| crystal | symmetry | method | surface energy of the lowest termination of the easiest face [J/m²] | work function of the lowest termination of the easiest face [eV] |
|---|---|---|---|---|
| Y6In2O | Fm-3m | r2SCAN+rVV10 | 1.05 | 3.48 |
| cubic Sr3LaO4 | Pm-3m | r2SCAN+rVV10 | 0.59 | 2.94 |